## (IO)2SO4 bilayer
r²SCAN+rVV10 results
reversible work of separation per unit interface area: 0.265 J/m^2
shear stiffness per unit area: 21.1 GPa/nm
vertical distance between the layers' facing surface atoms: 2.209 Å

## I4/mmm PbF4(001)/P21/c Ag2SiS3(001) interface
r²SCAN+rVV10 results
work of separation (WoS): 0.591 J/m^2
minimum atom–atom distance between film and substrate: 2.22 Å
interfacial dipole: 3.41 eV

## Pm-3m LaPd3(110)/P-4m2 InGaP2(100) [zincblende (110)] interface
r²SCAN+rVV10 results
remark: this method failed a lab check: work of separation
work of separation (WoS): 2.43 J/m^2

## P4/mbm Hf3Si2(100)/P63/mmc CrSb(0001) interface
r²SCAN+rVV10 results
work of separation (WoS): 3.18 J/m^2
minimum atom–atom distance between film and substrate: 2.46 Å
work function difference (Hf3Si2 minus CrSb): 0.03 eV

## P42/nmc HfO2(001)/C2/c Y2GeO5(110) interface
r²SCAN+rVV10 results
work of separation (WoS): 1.48 J/m^2
minimum atom–atom distance between film and substrate: 1.83 Å
interfacial dipole: 0.301 eV

## Fm-3m Al(100)/Fm-3m LaSb(100) interface
r²SCAN+rVV10 results
work of separation (WoS): 1.07 J/m^2
minimum atom–atom distance between film and substrate: 2.83 Å
work function difference (Al minus LaSb): 0.523 eV

## Fm-3m Th(100)/P21/c Ba2Bi2O5(011) interface
r²SCAN+rVV10 results
remark: this method failed a lab check: work of separation
work of separation (WoS): 2.44 J/m^2

## Fm-3m Au(100)/Fm-3m SrSe(100) interface
r²SCAN+rVV10 results
remark: this method failed a lab check: work of separation
work of separation (WoS): 0.998 J/m^2